Calculated properties

TeAsI [P21/m] | rVV10 | unit-cell volume (6 atoms): 202.7 Å³
CdPb4Se5 [I4/mmm] | hybrid DFT (HSE06) | unit cell volume (Z = 2): 567.7 Å³ | volume per atom: 28.39 Å³
SrNa2O2 [P-3m1] | MACE-MPA-0 (machine-learned potential) | unit cell volume (5 atoms): 78.48 Å³
Hf7O13(CO3) [P21] | DFT (r2SCAN) | unit cell volume: 548.2 Å³ | number of atoms in the cell: 48
Mo8W2NbTa [P-1] | hybrid DFT (HSE06) | cell volume V (12 atoms): 190.0 Å³ | volume per atom: 15.84 Å³
ullmannite-type BiIrS | PET-OMAD-S (machine-learned potential) | cell volume (Z = 4): 230.4 Å³
NbZrSe2Te2 [P2/m] | vdW-DF3-opt2 | unit cell volume: 152.9 Å³ | number of formula units Z: 1
TcAu2Tl5 [P4/nmm] | DFT (r2SCAN) | volume of the unit cell (80 atoms): 2038 Å³
Pb3Hg2S4Se [I-4m2] | DFT-PBEsol | cell volume (Z = 2): 628.1 Å³
In2SeS [P-6m2] | PET-OMat-S+D3(BJ) (machine-learned potential) | volume of the unit cell: 222.9 Å³ | number of formula units Z: 2
HgCs2Se2 [Pbam] | r²SCAN+rVV10 | volume of the unit cell (10 atoms): 399.5 Å³ | volume per atom: 39.95 Å³
NbHfSr2O6 [P4/mmm] | SevenNet-0 (machine-learned potential) | cell volume: 139.7 Å³ | number of atoms in the cell: 10
Rb2O8IBr [I-4m2] | PET-OMAD-S (machine-learned potential) | unit-cell volume: 468.8 Å³ | number of formula units Z: 2
AlIrRuTi [P4mm] | DFT-PBEsol | volume of the unit cell: 55.21 Å³ | number of atoms in the cell: 4
BiCa2SbO6 [R3] | vdW-DF3-opt2 | volume of the conventional unit cell (hexagonal axes): 430.4 Å³ | number of formula units Z: 3 | volume per atom: 14.35 Å³
SnNiSc [F-43m] | DFT (r2SCAN) | cell volume V (Z = 4): 230.6 Å³ | volume per atom: 19.22 Å³
Ta3Bi7O18 [P1] | DFT (r2SCAN) | volume of the conventional unit cell (56 atoms): 821.0 Å³
CsLu3O5 [Pmmm] | r²SCAN+rVV10 | unit cell volume: 148.1 Å³ | number of atoms in the cell: 9
alpha′-InAg3 | PET-OMAD-S (machine-learned potential) | conventional cell volume: 71.02 Å³ | number of formula units Z: 1
CaMgScWO6 [Cm] | hybrid DFT (HSE06) | unit cell volume (20 atoms): 230.7 Å³ | volume per atom: 11.53 Å³
U3CuO10 [P-1] | DFT (r2SCAN) | unit-cell volume: 205.8 Å³ | number of formula units Z: 1 | volume per atom: 14.70 Å³
Pb4SSe2Te [Pmmm] | DFT-PBEsol | volume of the unit cell (8 atoms): 231.5 Å³
portlandite slaked lime | MS2 | unit cell volume (5 atoms): 54.20 Å³
FeTeSe [P2/m] | DFT-PBEsol | unit cell volume (Z = 2): 109.9 Å³
Hf [Fm-3m] | DFT (r2SCAN) | unit-cell volume (4 atoms): 89.66 Å³
PAt3 [R-3] | r²SCAN+D3(BJ) | unit-cell volume (hexagonal axes): 984.6 Å³ | number of formula units Z: 6
PdIr4La8 [C2/m] | DFT (r2SCAN) | volume of the unit cell (26 atoms): 818.0 Å³
CuCo2Hf4 [R-3m] | DFT (r2SCAN) (remark: doubtful) | volume of the conventional unit cell (hexagonal axes, Z = 3): 362.0 Å³ | volume per atom: 17.24 Å³
BeLi4F6 [P-1] | DFT (r2SCAN) | cell volume (22 atoms): 207.2 Å³
fcc aluminum | RPBE+D3 | unit-cell volume: 64.33 Å³ | number of atoms in the cell: 4
sulfur difluoride [P42/mnm] | r²SCAN+rVV10 | conventional cell volume: 122.4 Å³ | number of atoms in the cell: 6 | volume per atom: 20.40 Å³
In6S7 [P21/m] | DFT (r2SCAN) | volume of the unit cell (26 atoms): 609.2 Å³